{"formula": "Sc5HfRh4", "sg": "P4/mmm", "xc": "r2SCAN meta-GGA", "magnetic moment [μ_B/atom]": 0.0}
{"formula": "Ti3Nb3Ge2", "sg": "R32, rhombohedral", "xc": "r2SCAN meta-GGA", "magnetic moment [μ_B/atom]": 0.2}